First-principles data

- 4H hexagonal Ag, +1% isotropic strain within the (0001) plane: GFN1-xTB (tight binding) lowest optical phonon at the zone centre (negative if imaginary) 49.70 cm⁻¹
- RhAsTe [P213], on the lattice of RhAsSe: DFT (r2SCAN) lowest optical phonon at the zone centre (negative if imaginary) 112.8 cm⁻¹, birefringence (extraordinary less ordinary index) 0.000
- intermetallic Sr2CaCu [P4mm]: DFT (PBEsol) lowest optical phonon at the zone centre (negative if imaginary) 53.03 cm⁻¹, resistivity from phonons at 300 K (in the basal plane) 28.13 μΩ cm, resistivity from phonons at 300 K (along c) 20.66 μΩ cm, electron-phonon coupling constant λ 0.242, electrons' mean free path at 300 K 8.984 nm
- intermetallic NiCo2In3 [P4/mmm]: hybrid DFT (HSE06) (remark: doubtful) lowest optical phonon at the zone centre (negative if imaginary) 65.55 cm⁻¹
- ZrSi2O6 [P-31m]: DFT (r2SCAN) lowest optical phonon at the zone centre (negative if imaginary) 207.4 cm⁻¹, mean lattice thermal conductivity at 300 K 21.05 W/(m K), lattice thermal conductivity across the c axis at 300 K 22.76 W/(m K), lattice thermal conductivity along the c axis at 300 K 17.64 W/(m K), mean lattice thermal conductivity at 300 K with a single isotope of each element 21.56 W/(m K)
- Ga4P2AsSb [Pmm2]: GFN1-xTB (tight binding) lowest optical phonon at the zone centre (negative if imaginary) 44.58 cm⁻¹
- copper silicide Cu5Si [R32], lattice fixed to that of Cu5Ge: DFT (r2SCAN) lowest optical phonon at the zone centre (negative if imaginary) 95.88 cm⁻¹
- Ba3Sc2Cu2O5Se2 [I4/mmm], lattice fixed to that of Ba3Sc2Cu2O5S2: DFT (PBEsol) lowest optical phonon at the zone centre (negative if imaginary) 25.40 cm⁻¹
- ScAsO3 [R3m]: r²SCAN+D3(BJ) lowest optical phonon at the zone centre (negative if imaginary) 179.8 cm⁻¹, mean electronic relative permittivity 3.769, long-wavelength refractive index (mean over directions) 1.942, birefringence (extraordinary less ordinary index) -0.127
- indium aluminum selenide In3AlSe6 [R3], +0.75% isotropic strain within the (0001) plane: DFT (PBEsol) lowest optical phonon at the zone centre (negative if imaginary) 51.21 cm⁻¹
- intermetallic TiTaNiAl5 [P2]: PET-OMat-S (machine-learned potential) lowest optical phonon at the zone centre (negative if imaginary) 97.09 cm⁻¹
- lanthanum tin selenide La4SnSe3 [I4/mmm], +1.6% strain along [100], no Poisson relaxation: DFT (PBEsol) lowest optical phonon at the zone centre (negative if imaginary) 64.09 cm⁻¹